| Compound | Space group | Case | Theory | Result | experiment |
|---|---|---|---|---|---|
| HfNi2P2 | P-3m1 | - | GGA-PBEsol | lowest optical phonon at the zone centre (negative if imaginary) 144.0 cm⁻¹; mean linear thermal expansion coefficient at 300 K 9.058 10⁻⁶/K; mean Grüneisen parameter at 300 K 1.826; heat capacity at constant pressure at 300 K 113.90 J/(mol K); entropy at 298.15 K 137.20 J/(mol K) | - |
| RhNi7 | Fm-3m | - | PBEsol+DMFT | electronic heat capacity coefficient γ 123.84 mJ/(mol K²) | - |
| hexagonal Au$_3$Bi | #194 | - | r²SCAN | energy above hull 80 meV/atom; cohesive energy 3.06 eV/atom; states at Fermi level 0.29 per eV per atom; unenhanced Sommerfeld coefficient 2.76 mJ/(mol K²); density 15.89 g/cm³; formation energy with spin-orbit coupling 0.139 eV/atom | - |
| orthorhombic Ga$_3$PSe$_3$ | #31 | - | r²SCAN | isochoric heat capacity (50 K) 52.5 J/(mol K); isochoric heat capacity (100 K) 102.9 J/(mol K); isochoric heat capacity (200 K) 147.0 J/(mol K); isochoric heat capacity (298 K) 161.0 J/(mol K); isochoric heat capacity (600 K) 170.8 J/(mol K); isochoric heat capacity (1000 K) 173.6 J/(mol K) | - |
| orthorhombic Sr$_2$Pt$_5$Ag$_5$ | #47 | - | r²SCAN | energy above hull 75 meV/atom; cohesive energy 4.29 eV/atom; states at Fermi level 0.31 per eV per atom; unenhanced Sommerfeld coefficient 8.8 mJ/(mol K²); density 11.8 g/cm³; formation energy with spin-orbit coupling -0.400 eV/atom | - |
| tetragonal CrNbO$_4$ | #113 | - | a learned potential, harmonic, at constant volume, on a structure that the potential relaxed and DFT didn't | harmonic heat capacity at 298 K by a learned potential 108.6 J/(mol K) | - |
| V2WSi6 | C222 | - | r²SCAN | energy above hull 11 meV/atom; cohesive energy 5.44 eV/atom; states at Fermi level 0.37 per eV per atom; unenhanced Sommerfeld coefficient 7.83 mJ/(mol K²); density 6.54 g/cm³; formation energy with spin-orbit coupling -0.395 eV/atom | - |
| orthorhombic KCu$_2$Cl$_4$ | #70 | - | r²SCAN+U+rVV10 | energy above hull 76 meV/atom; states at Fermi level 0.75 per eV per atom; unenhanced Sommerfeld coefficient 12.46 mJ/(mol K²); density 3.08 g/cm³ | - |
| Ta2FeCo2 | Immm | - | PBEsol+DMFT | electronic heat capacity coefficient γ 32.115 mJ/(mol K²) | - |
| P2H | C2/m | - | r²SCAN+rVV10, harmonic, at constant volume | harmonic heat capacity at 298 K by r2SCAN 49.2 J/(mol K) | - |
| LaSc2Au3 | P4/mmm | - | r²SCAN | energy above hull 29 meV/atom; cohesive energy 4.55 eV/atom; states at Fermi level 0.66 per eV per atom; unenhanced Sommerfeld coefficient 9.36 mJ/(mol K²); density 10.57 g/cm³; formation energy with spin-orbit coupling -0.877 eV/atom | - |
| Sr2ZnGe2OS6 | P-421m | - | r²SCAN | isochoric heat capacity (50 K) 74 J/(mol K); isochoric heat capacity (100 K) 156 J/(mol K); isochoric heat capacity (200 K) 235 J/(mol K); isochoric heat capacity (298 K) 265 J/(mol K); isochoric heat capacity (600 K) 289 J/(mol K); isochoric heat capacity (1000 K) 295 J/(mol K) | - |
| cubic Co$_7$Pd | #225 | - | r²SCAN | energy above hull 62 meV/atom; cohesive energy 4.59 eV/atom; states at Fermi level 0.78 per eV per atom; unenhanced Sommerfeld coefficient 14.80 mJ/(mol K²); density 9.40 g/cm³ | - |
| anti-CdI2-type Ti$_2$O | - | - | r²SCAN, harmonic, at constant volume | harmonic heat capacity at 298 K by r2SCAN 61.5 J/(mol K) | - |
| monoclinic Zr$_3$PdNi$_3$As$_4$ | #6 | - | PBEsol+DMFT | electronic heat capacity coefficient γ 4.90 mJ/(mol K²) | - |
| orthorhombic Y$_6$AgAl$_5$ | #65 | - | r²SCAN | energy above hull 32 meV/atom; cohesive energy 4.22 eV/atom; states at Fermi level 0.45 per eV per atom; unenhanced Sommerfeld coefficient 12.8 mJ/(mol K²); density 4.54 g/cm³ | - |
| orthorhombic La$_2$IrCu | #38 | - | r²SCAN | energy above hull 39 meV/atom; cohesive energy 5.22 eV/atom; states at Fermi level 0.83 per eV per atom; unenhanced Sommerfeld coefficient 7.80 mJ/(mol K²); density 9.09 g/cm³; formation energy with spin-orbit coupling -0.489 eV/atom | - |
| TiB | Cmcm | - | PBEsol+DMFT | electronic heat capacity coefficient γ 2.712 mJ/(mol K²) | TiB (Pnma): Sommerfeld coefficient 2.96 mJ/(mol K²) |
| tetragonal MgZr$_2$Ir$_3$ | #123 | - | r²SCAN | energy above hull 84 meV/atom; cohesive energy 6.54 eV/atom; states at Fermi level 0.52 per eV per atom; unenhanced Sommerfeld coefficient 7.32 mJ/(mol K²); density 12.81 g/cm³; formation energy with spin-orbit coupling -0.782 eV/atom | - |
| orthorhombic ordered Si$_{0.5}$Ge$_{0.5}$ | #51 | - | PET-OMAD-S (machine-learned potential) | lowest optical phonon at the zone centre (negative if imaginary) 93.31 cm⁻¹; mean linear thermal expansion coefficient at 300 K 3.662 10⁻⁶/K; mean Grüneisen parameter at 300 K 0.495; heat capacity at constant pressure at 300 K 21.68 J/(mol K); entropy at 298.15 K 26.32 J/(mol K) | - |
| pyrite-type MgO$_2$ | - | - | PET-OMAD-S (machine-learned potential) | lowest optical phonon at the zone centre (negative if imaginary) 217.6 cm⁻¹; mean linear thermal expansion coefficient at 300 K 8.711 10⁻⁶/K; mean Grüneisen parameter at 300 K 1.089; heat capacity at constant pressure at 300 K 54.72 J/(mol K); entropy at 298.15 K 43.35 J/(mol K) | - |
| tetragonal Ba$_2$SrCu$_3$O$_6$ | #123 | - | r²SCAN+U | energy above hull 52 meV/atom; states at Fermi level 0.39 per eV per atom; unenhanced Sommerfeld coefficient 11.2 mJ/(mol K²); density 5.82 g/cm³ | - |
| hexagonal Ni$_3$Sb | #194 | under an applied pressure of 15 GPa | PBEsol+DMFT | electronic heat capacity coefficient γ 9.736 mJ/(mol K²) | - |
| orthorhombic SrCo$_2$Ga$_5$ | #71 | - | r²SCAN | energy above hull 68 meV/atom; cohesive energy 3.47 eV/atom; states at Fermi level 0.54 per eV per atom; unenhanced Sommerfeld coefficient 10.24 mJ/(mol K²); density 6.63 g/cm³ | - |
| CeB2O4Cl | P-1 | - | r²SCAN+U | isochoric heat capacity (50 K) 26.4 J/(mol K); isochoric heat capacity (100 K) 64.0 J/(mol K); isochoric heat capacity (200 K) 104.0 J/(mol K); isochoric heat capacity (298 K) 128.0 J/(mol K); isochoric heat capacity (600 K) 167.2 J/(mol K); isochoric heat capacity (1000 K) 185.6 J/(mol K) | - |
| NaIn2UBr8 | P2/m | - | r²SCAN+rVV10 | energy above hull 123 meV/atom; cohesive energy 3.25 eV/atom; states at Fermi level 0.54 per eV per atom; unenhanced Sommerfeld coefficient 15.4 mJ/(mol K²); density 4.70 g/cm³; formation energy with spin-orbit coupling -1.220 eV/atom | - |
| monoclinic LaRhSi$_2$(010) slab | #11 | 8.2 Å thick layer | PBEsol+DMFT | electronic heat capacity coefficient γ 5.732 mJ/(mol K²) | - |
| Ti6ZnSn | P4/mmm | -0.75% biaxial strain in the (001) plane | PBEsol+DMFT | electronic heat capacity coefficient γ 26.392 mJ/(mol K²) | - |
| trigonal La$_3$Ni$_2$Rh$_2$As$_4$ | #164 | - | r²SCAN | energy above hull 59 meV/atom; cohesive energy 5.05 eV/atom; states at Fermi level 0.46 per eV per atom; unenhanced Sommerfeld coefficient 12.0 mJ/(mol K²); density 7.68 g/cm³ | - |
| tetragonal HfPd$_2$Cu | #139 | - | r²SCAN | energy above hull 21 meV/atom; cohesive energy 5.26 eV/atom; states at Fermi level 0.37 per eV per atom; unenhanced Sommerfeld coefficient 3.48 mJ/(mol K²); density 12.38 g/cm³; formation energy with spin-orbit coupling -0.643 eV/atom | - |
| orthorhombic CuZnRhO$_4$ | #74 | - | r²SCAN | isochoric heat capacity (50 K) 14.7 J/(mol K); isochoric heat capacity (100 K) 48.3 J/(mol K); isochoric heat capacity (200 K) 103.6 J/(mol K); isochoric heat capacity (298 K) 133.7 J/(mol K); isochoric heat capacity (600 K) 162.4 J/(mol K); isochoric heat capacity (1000 K) 170.1 J/(mol K) | - |
| triclinic Ag$_5$Au$_4$Sn | #2 | - | r²SCAN | energy above hull 30 meV/atom; cohesive energy 3.18 eV/atom; states at Fermi level 0.28 per eV per atom; unenhanced Sommerfeld coefficient 6.6 mJ/(mol K²); density 13.39 g/cm³; formation energy with spin-orbit coupling -0.048 eV/atom | - |